Calculated properties

At the r2SCAN+rVV10 level, TiTe4 [P4/mcc] shows a computed band gap with spin-orbit coupling of 0.00 eV.

At the r2SCAN with spin–orbit coupling level, conduction electrons in orthorhombic HgAg2SiSe2S2 [#42] (remark: The undoped crystal's own electrons and holes change the coefficient by 10 μV/K or more up to 10¹⁸ per cm³ at 600 K and up to 10¹⁹ at 900 K, and the second set's often at heavier doping and lower temperature too. Those values hang on the gap, and on giving electrons and holes the same relaxation time. r2SCAN usually makes a gap too narrow. HSE06 gives these bands a gap of 1.08 eV) shows a highest power factor over relaxation time (with a coefficient of at least 100 microvolt per K, 300 K) of 1.5 ×10¹⁰ W/(m K² s) and a highest power factor over relaxation time (with a coefficient of at least 100 microvolt per K, 600 K) of 4.2 ×10¹⁰ W/(m K² s).

According to HSE06, triclinic C10H10CuN6O6 [#2] has a computed least direct gap of 3.69 eV.

At the r2SCAN level, ScZr2Ti3N6 [C2/m] shows a plasma frequency of 5.92 eV, a rms Fermi velocity of 6.26 ×10⁵ m/s, a resistivity times mean free path of 9.31 ×10⁻¹⁶ Ω m², a lowest plasma frequency of 5.65 eV, a highest plasma frequency of 6.11 eV and a resistivity times mean free path along best axis of 8.80 ×10⁻¹⁶ Ω m².

At the r2SCAN level, the (001) surface of CaPtIn2 [Cmcm] (ending in In over CaPt) shows a work function of 4.1 eV.

According to HSE06, orthorhombic Cd2MgS3 [#36] has a net magnetic moment of 0.0 μB per atom.

At the r2SCAN level, tetragonal NbZr4C5 [#87] shows a volume of 13 Å³ per atom.

At the HSE06 level, K2(SH)(SeH) [Pm] shows a computed band gap of 4.0 eV.

According to r2SCAN, orthorhombic Pd4Ca2Ge3 [#64] has an absorption of a small sphere in water (400 to 700 nm) of 27 μm²/μm³ and an absorption of a small sphere in water (700 to 1350 nm) of 5.1 μm²/μm³.

At the r2SCAN level, tetragonal SnCu5Ge [#123] (remark: metallic, and in good metals electrons carry most of the heat) shows a bulk over shear modulus of 3.23, a longitudinal sound speed of 4.51 km/s, a transverse sound speed of 2.11 km/s, a mean sound speed of 2.38 km/s, a Debye temperature of 291 K and a minimum lattice thermal conductivity of 0.82 W/(m K).

At the r2SCAN level, hexagonal IrFe3Ti2 [#194] shows a plasma frequency of 2.44 eV, a rms Fermi velocity of 1.84 ×10⁵ m/s, a resistivity times mean free path of 17.9 ×10⁻¹⁶ Ω m², a lowest plasma frequency of 2.14 eV, a highest plasma frequency of 2.95 eV and a resistivity times mean free path along best axis of 12.8 ×10⁻¹⁶ Ω m².

According to r2SCAN with HSE06 band edges, F on O's site in Mg2(SeO3)F2 [Pnma] (site 4c at 0.16 0.25 0.1) has a zero phonon line (electron capture at charge +1) of 4.28 eV, a relaxation energy (electron capture at charge +1) of 2.53 eV, a mean phonon energy (electron capture at charge +1) of 45 meV, a lower bound on the Huang Rhys factor (electron capture at charge +1) of 56.4, a classical barrier to nonradiative capture (electron capture at charge +1) of 0.30 eV and an emission peak if radiative (electron capture at charge +1) of 1.75 eV.

According to LDA+U, tetragonal MoSrS4 [#88] has an elastic constant C13 of 35.05 GPa, an elastic constant C33 of 60.75 GPa, an elastic constant C44 of 13.74 GPa, a Poisson's ratio (Hill average) of 0.384, a longitudinal speed of sound in a polycrystal of 4.075 km/s and a transverse speed of sound in a polycrystal of 1.769 km/s.

At the HSE06 level, cubic SnGd3C [#221] shows a computed band gap of 0.0 eV.

According to r2SCAN+rVV10 shifted to the HSE06 gap, triclinic C16H18N4Na2O12V2 [#2] has a refractive index at 589 nm (at 32° from a) of 1.75, a refractive index at 589 nm (nearly perpendicular to the ab plane) of 1.97 and a refractive index at 589 nm (at 22° from b) of 2.81.

According to r2SCAN+U, monoclinic NpCs2Br4Cl2 [#12] has a mean Bader charge (Cs) of 0.88 e, a mean Bader charge (Np) of 2.23 e, a mean Bader charge (Br) of -0.66 e and a mean Bader charge (Cl) of -0.68 e.